According to r²SCAN+rVV10, CsRb3I4 (space group Pm-3m) has a calculated least direct gap of 4.35 eV and a calculated band gap with spin-orbit coupling of 4.05 eV.
According to DFT-r2SCAN, Mg4Zn3 (space group P6/mmm) has a bulk modulus of 56 GPa.
At the DFT-r2SCAN level, Mg2Mn3ScS8 (space group C2/m) shows a mean Bader charge (Mg) of 1.68 e, a mean Bader charge (Mn) of 1.37 e, a mean Bader charge (Sc) of 1.89 e and a mean Bader charge (S) of -1.17 e.
At the DFT-r2SCAN level, CaNi4B (space group P6/mmm) shows a states at the Fermi level of 0.52 per eV per atom.
According to PBEsol+DMFT, molybdenum diselenide (space group P2_1/m) has a largest lasting moment of a d shell in the paramagnet of 0.061 μB, a largest instantaneous moment of a d shell of 1.734 μB and a mass enhancement of the quasiparticles of 1.063.
At the DFT-r2SCAN level, Pt2HfAl (space group P6_3/mmc) shows a mean Bader basin volume (Hf) of 12.9 Å³, a mean Bader basin volume (Pt) of 24.4 Å³ and a mean Bader basin volume (Al) of 6.0 Å³.
At the DFT-r2SCAN level, Au3AlBi2 (space group Pm) shows a states at the Fermi level per eV per atom of its element (Au 5d) of 0.079, a states at the Fermi level per eV per atom of its element (Al 3p) of 0.30, a states at the Fermi level per eV per atom of its element (Bi 6s) of 0.027 and a states at the Fermi level per eV per atom of its element (Bi 6p) of 0.50.
At the DFT-r2SCAN level, NbV2W3Mo6 (space group Cmmm) shows a volume of 15 Å³/atom.
According to DFT-r2SCAN, TiPd3In2 (space group P4/mmm) has a states at the Fermi level per eV per atom of its element (Ti 3d) of 0.69, a states at the Fermi level per eV per atom of its element (Pd 4d) of 0.12, a states at the Fermi level per eV per atom of its element (In 5s) of 0.046 and a states at the Fermi level per eV per atom of its element (In 5p) of 0.24.
According to r²SCAN+U, CrHPO3·2H2O (space group P2_12_12_1) has an electrons per atom (filled shells, O 2p) of 5.0 and a band centre from the valence band top (filled shells, O 2p) of -5.59 eV.
At the r²SCAN+rVV10 level, ZnInAlTe2Se2 (space group P1) (evaluated at temperature T = 300 K) shows a lattice thermal conductivity (a) of 5.0 W/(m K), a lattice thermal conductivity (b) of 5.6 W/(m K) and a lattice thermal conductivity (c) of 5.6 W/(m K).
At the DFT-r2SCAN level, SrAu2Al5 (space group Immm) shows an absorption of a small sphere in water (400 to 700 nm) of 9.6 μm²/μm³ and an absorption of a small sphere in water (700 to 1350 nm) of 4.9 μm²/μm³.
According to r²SCAN+rVV10, the (101) surface of VF5 (space group Pnma) (ending in 3 F over V (out of VF), 2 F, 2 F, F (out of VF), VF2 and F) has a surface energy of 0.1 J/m2.
According to r²SCAN+rVV10, BaAgBr3 (space group C2/m) has a calculated band gap of 3.3 eV.
At the r²SCAN shifted to the HSE06 gap level, Ba2GeSi3O10 (space group P2_1) shows an onset of direct absorption at 1 per μm of 6.41 eV, a calculated onset above band gap of 0.32 eV, an onset of direct absorption at 10 per μm of 7.68 eV, a direct absorption at 589 nm of 0.00 per μm and an efficiency of an ideal solar cell 0.5 μm thick by direct absorption of 0.0 %.
At the r²SCAN+rVV10 level, Tl2PuGeSe4 (space group P2/m) shows a net magnetic moment of 0.0 μB/atom.
At the GW (G0W0 from r²SCAN) level, TiC2O6 (space group P21/c) shows a calculated widest gap near the Fermi level of 4.007 eV and a calculated gap between filled and empty levels of 4.007 eV.
According to DFT-r2SCAN, CaPtRhO6 (space group P-31c) has a states at the Fermi level per eV per atom of its element (Ca 3d) of 0.030, a states at the Fermi level per eV per atom of its element (Pt 5d) of 0.17, a states at the Fermi level per eV per atom of its element (Rh 4d) of 0.26 and a states at the Fermi level per eV per atom of its element (O 2p) of 0.10.
At the r²SCAN+rVV10 level, cubic YPt2 (111) on top of orthorhombic Te2SO7 (110) shows a shortest distance across of 2.10 Å and an interface dipole of -1.05 eV.
According to r²SCAN+rVV10 with HSE06 band edges, a H interstitial defect in Sr3Te2S (space group I4/mmm) has a transition level above valence band (+1/-1) of 1.36 eV and a transition level below conduction band (+1/-1) of 1.14 eV.
According to DFT-r2SCAN, Ca2TaIr3 (space group P6_3/mmc) has a quadrupole coupling size (Ta) of 2637 MHz and a highest NQR line (Ta) of 565 MHz.
At the optB88-vdW level, sodium antimonate (space group Cmcm) (uniaxially strained by +2% along [010]) (remark: doubtful) shows a hole mass (harmonic mean over directions) of 1.680 m_e.
According to r²SCAN+rVV10, Ge4SeTe3 (space group Pmc21) (-1.5% biaxial strain in the (001) plane) has a longest distance from Se to its first shell of neighbours of 2.666 Å and a strain normal to the (001) plane of -0.117 %.
At the r²SCAN+rVV10 with HSE06 band edges level, the orthorhombic TaNi3 (100)/hexagonal BeO (10-10) contact (remark: this method failed a lab check: a barrier's change between two metals on one substrate) shows an electron barrier of 4.81 eV and a hole barrier of 4.78 eV.
According to r²SCAN+rVV10, FrNpSe3 (space group Pm-3m) has a volume of 33 Å³/atom.
At the r²SCAN+rVV10 level, Os-189 Moessbauer spectrometry of NaAgOsBr6 (space group P-31c) shows an isomer shift against a source of ¹⁸⁹Ir (Os) of 1.16 mm/s.
According to r²SCAN+rVV10, C12H16Cl2CuN4O2 (space group P-1) has a formation energy of -0.2 eV/atom.
At the r²SCAN+rVV10 shifted to the HSE06 gap level, Sr6PN2Cl3 (space group C2/m) shows a calculated onset above band gap of 0.12 eV, an onset of direct absorption at 10 per μm of 3.14 eV, a direct absorption at 589 nm of 0.00 per μm and an efficiency of an ideal solar cell 0.5 μm thick by direct absorption of 8.9 %.
At the r²SCAN with spin–orbit coupling level, Li3PaGe2Se6 (space group C2/m) shows a valence spin splitting of 0.00 meV, a valence spin splitting coefficient α of 0.00 eV Å, a conduction spin splitting of 0.00 meV and a conduction spin splitting coefficient α of 0.00 eV Å.
According to DFT-r2SCAN, RuOF2 (space group P21/c) has a nearest neighbours (Ru–O) of 1.80 Å and a nearest neighbours (Ru–F) of 1.99 Å.
According to r²SCAN+rVV10, the (100) surface of Ag2SiTe3 (space group P21/c) (ending in AgTe over Ag) has a surface energy of 0.4 J/m2.
According to DFT-r2SCAN, KDP (space group P2_1/c) has a mean electron effective mass of 0.53 m_e.